r2SCAN and r2SCAN+rVV10 gives Cd3BeTe4 in I-42m a high-frequency dielectric constant of 7.44, an ionic part of the relative permittivity of 2.87, an index of refraction of 2.73, a refractive index anisotropy (Δn) of 0.029, a sub-gap reflectivity R of 0.215 and a clamped-ion polarisability of 40.5 Å³ per formula unit. r2SCAN+U gives Na2CuN4O12 in P21/c a magnetic moment of 0.1 μB/atom. r2SCAN with spin–orbit coupling predicts that SnGaCuSe4 in I-4 (remark: The undoped crystal's own electrons and holes change the coefficient by 10 μV/K or more up to 10¹⁹ per cm³ at 900 K, and the second set's often at heavier doping and lower temperature too. Those values hang on the gap, and on giving electrons and holes the same relaxation time. r2SCAN usually makes a gap too narrow. HSE06 gives these bands a gap of 1.31 eV) has an undoped a-axis Seebeck coefficient at 600 K of -439 uV/K, an undoped a-axis Seebeck coefficient at 900 K of -295 uV/K, an intrinsic c-axis thermopower at 600 K of -332 uV/K and an intrinsic c-axis thermopower at 900 K of -155 uV/K. r2SCAN+rVV10 gives InNaK2I4 in P2/m (+1.5% uniaxial strain along [010], other dimensions held) an E(ε) − E(0) of 0.675 meV/atom and a uniaxial stress (+ tensile, − compressive) of 0.352 GPa. r²SCAN predicts that TlCuSeO5H in P21/m has a formation energy relative to the convex hull of 0.0 meV/atom, an energy of cohesion of 3.64 eV/atom, a ρ of 5.75 g/cm^3 and a spin-orbit-corrected formation energy per atom of -0.839 eV/atom. r2SCAN with HSE06 band edges predicts that the O_F defect in RhZnF5 in C2/c (site 4e at 0 0.12 0.25) (remark: further charges may be stable) has a zero-phonon line for hole capture in charge state -1 of 2.39 eV, a d_FC (hole capture, initial charge state -1) of 0.73 eV, a mean phonon energy ħω for hole capture at q = -1 of 47 meV, a lower-bound Huang-Rhys factor for capture of a hole by the defect with charge -1 of 15.6, a classical barrier for nonradiative hole capture in charge state -1 of 0.94 eV and a luminescence peak if a centre of charge -1 captures a hole radiatively of 1.66 eV. r²SCAN predicts that Au2RhCa8 in C2/m has a density of states at the Fermi level with spin-orbit coupling of 0.69 per eV per atom. r2SCAN+rVV10 shifted to the HSE06 gap gives SnAc2I2 in R-3m a calculated absorption onset relative to the band gap of 0.13 eV, an absorption threshold for vertical transitions at α = 10 μm⁻¹ of 0.87 eV, a direct absorption coefficient at 589 nm of 23 per μm and a maximum theoretical PV efficiency for a 0.5-micrometer-thick absorber (direct absorption only) of 20.9 %.